Compound; Theory; Specific interface energy γi [J m-2]
Sb/Ga₂AsSb(110) Schottky junction; r2SCAN meta-GGA; 0.576
Cu/AlSb(001) Schottky junction; r2SCAN meta-GGA; 0.83
C49-TiSi2 on GaP(001); r2SCAN meta-GGA; 0.274
Ni3Si on Si(001), with segregated B; r2SCAN meta-GGA; 0.82
NiSi/O-terminated diamond(001) Schottky junction; r2SCAN meta-GGA; -1.63
HfNi₂Ga/ZnTe(001) Schottky junction; r2SCAN meta-GGA; 0.69
Zr₃Si₂/Ge(110) Schottky junction; r2SCAN meta-GGA; 0.63
La5Si3 on Ge(001); r2SCAN meta-GGA; -0.73
TaNi₃/BP(110) Schottky junction; r2SCAN meta-GGA; 1.90
ZrNi/6H-SiC(000-1) Schottky junction; r2SCAN meta-GGA; 1.21
Ti3Ga on AlN(0001); r2SCAN meta-GGA; 0.82
Y₃Si₅/4H-SiC(000-1) Schottky junction; r2SCAN meta-GGA; 1.86
MoIr₃/InGaAs₂(001) Schottky junction; r2SCAN meta-GGA; 1.42
YGe on ZnTe(001); r2SCAN meta-GGA; -0.19
CaSi/Si(001) Schottky junction, with Mo segregated at the interface; r2SCAN meta-GGA; 0.59
Sr₅Si₃/Si(110) Schottky junction, with In segregated at the interface; r2SCAN meta-GGA; 0.29